Computed values

LDA gives HgZnSe2 (space group R3m) a cell volume V (hexagonal axes) of 294.9 Å³, a number of formula units Z of 3 and a volume per atom of 24.58 Å³.

PET-OMAD-S (machine-learned potential) gives lithium tin lead iodide (Li2SnPbI6) (space group P4/m) a cell volume V (Z = 1) of 420.3 Å³.

r2SCAN predicts that Ta6NbAl intermetallic (space group Pm-3) has a cell volume V of 142.8 Å³ and a number of atoms in the cell of 8.

r2SCAN+rVV10 gives HgMoSe2 (space group R3m) a cell volume V (hexagonal axes, 12 atoms) of 268.7 Å³.

rVV10 gives InGaSe3 (space group Cmc21) a cell volume V of 536.0 Å³, a number of formula units Z of 4 and a volume per atom of 26.80 Å³.

OFR2 gives Y2Cu2Se (space group P-6m2) a cell volume V (Z = 1) of 104.3 Å³.

PBE predicts that NiBe5 intermetallic (space group F-43m) has a cell volume V of 195.4 Å³ and a number of atoms in the cell of 24.

r2SCAN gives indium carbide (In4C3) (space group R-3m) a cell volume V (hexagonal axes, Z = 3) of 356.1 Å³ and a volume per atom of 16.96 Å³.

vdW-DF-cx gives zircon-type LuPO4 a cell volume V of 275.8 Å³ and a number of formula units Z of 4.

PET-OMat-S (machine-learned potential) predicts that NiAgAl intermetallic (space group Cmcm) has a cell volume V (Z = 4) of 174.6 Å³.

LDA gives indium aluminum oxide (InAl3O6) (space group R3) a cell volume V (hexagonal axes, 30 atoms) of 277.7 Å³.

PBE0 gives GaBr3 (space group P21/c) a cell volume V (Z = 4) of 683.8 Å³.

r2SCAN+rVV10 gives ZrPdCu intermetallic (space group I4mm) a cell volume V of 96.72 Å³, a number of atoms in the cell of 6 and a volume per atom of 16.12 Å³.

N12 predicts that Li2Pd3Zn intermetallic (space group P4/mmm) has a cell volume V (Z = 1) of 79.81 Å³.

r2SCAN+rVV10 predicts that IrTe7Cl7 (space group P-1) has a cell volume V (Z = 2) of 855.0 Å³.

PET-OMat-S (machine-learned potential) gives Hf5C4N (space group Immm) a cell volume V of 247.3 Å³, a number of formula units Z of 2 and a volume per atom of 12.37 Å³.